Simulation summary

With GGA-PBEsol, we obtain for Ti$_2$HfO in Cmmm a unit cell volume (8 atoms) of 113.0 Å³.
With r²SCAN, we obtain for ZnHg$_2$Cd$_3$Te$_6$ in P3m1 a conventional cell volume of 408.9 Å³ and a number of atoms in the cell of 12.
With r2SCAN+rVV10, we obtain for RhYSi in P4/nmm a conventional cell volume (Z = 2) of 111.7 Å³ and a volume per atom of 18.62 Å³.
Calculations on Ga$_4$NAs$_2$P in R3m with PET-OMAD-S (machine-learned potential) yield a unit cell volume (hexagonal axes) of 456.8 Å³ and a number of atoms in the cell of 24.
With GGA-PBEsol, we obtain for ZnHgMgS$_3$ in P3m1 a unit-cell volume of 134.0 Å³ and a number of formula units Z of 1.
Calculations on Au$_2$Na$_4$CSe in Amm2 with PW91 yield a volume of the unit cell of 339.5 Å³ and a number of atoms in the cell of 16.
With r2SCAN+U, we obtain for monoclinic NiNaO$_2$ a unit cell volume (8 atoms) of 78.64 Å³.
Calculations on Sb$_4$Si$_3$S$_{12}$ in P$\bar{4}$3m with r²SCAN yield a cell volume V (19 atoms) of 879.1 Å³.